According to r2SCAN+rVV10, PaCa3Na2Se6 in C2/m, no. 12 has a magnetic moment of 1.00 μB/formula unit. According to r2SCAN meta-GGA, alpha-gadolinium disilicate has a magnetic moment of 0.00 μB/formula unit. At the r2SCAN+rVV10 level, Li5PS in P63/mmc, no. 194 shows a magnetic moment of 0.00 μB/formula unit. At the r2SCAN meta-GGA level, GaCo3Sc2 in R-3m, no. 166 shows a magnetic moment of 3.74 μB/formula unit. According to r2SCAN meta-GGA, Zr3Sr6O10S2 in P21/c, no. 14 has a magnetic moment of 0.00 μB/formula unit. At the r2SCAN meta-GGA level, PtDySi3 in I4mm, no. 107 (remark: another spin order may be lower) shows a magnetic moment of 4.65 μB/formula unit. According to r2SCAN meta-GGA, Ta2Mg6SiC in P3m1, no. 156 has a magnetic moment of 0.00 μB/formula unit. At the r2SCAN meta-GGA level, ScY3O in Pm-3m, no. 221 shows a magnetic moment of 0.00 μB/formula unit. According to r2SCAN meta-GGA, Pb2Mn2Y in I4/mmm, no. 139 (remark: not the ground state) has a magnetic moment of 8.01 μB/formula unit. According to r2SCAN meta-GGA, NbLaSr2O6 in P21, no. 4 has a magnetic moment of 0.00 μB/formula unit. According to DFT (PBEsol), tetragonal dimolybdenum nitride has a magnetic moment of 0.00 μB/formula unit. According to r2SCANh, Tc4Li3ON7 in P63mc, no. 186 has a magnetic moment of 0.00 μB/formula unit. At the r2SCAN meta-GGA level, Nb3O4N2 in P42/n, no. 86 shows a magnetic moment of 0.00 μB/formula unit. At the r2SCAN meta-GGA level, Ca4HoAl15 in R-3m (remark: 4f moments left out) shows a magnetic moment of 0.00 μB/formula unit. According to r2SCAN meta-GGA, Ta3NbC in C2/m has a magnetic moment of 0.00 μB/formula unit. At the SCAN+rVV10 level, Mn2MoB4 in Immm, no. 71 shows a magnetic moment of 4.26 μB/formula unit. At the r2SCAN meta-GGA level, Fe2CuCsSe3S in Imm2, no. 44 shows a magnetic moment of 0.00 μB/formula unit. According to r2SCAN meta-GGA, LuZnGaO4 in P2/m has a magnetic moment of 0.00 μB/formula unit. At the DFT (PBE) level, Ti3NbO8 in C2/m, no. 12 (remark: other calculations of this phase find no net moment) shows a magnetic moment of 0.52 μB/formula unit. At the r2SCAN meta-GGA level, Ag8Ir8O27 in Pm shows a magnetic moment of 0.00 μB/formula unit. At the HSE06 hybrid DFT level, Ni5Pt2Fe2 in C2/m, no. 12 shows a magnetic moment of 11.34 μB/formula unit. At the HSE06 hybrid DFT level, Mn2MgF6 in R-3, no. 148 shows a magnetic moment of 10.00 μB/formula unit. At the BEEF-vdW level, Cd3Pt5 in P4/mmm, no. 123 shows a magnetic moment of 0.00 μB/formula unit. At the r2SCAN+rVV10 level, rock salt tin antimonide shows a magnetic moment of 0.00 μB/formula unit.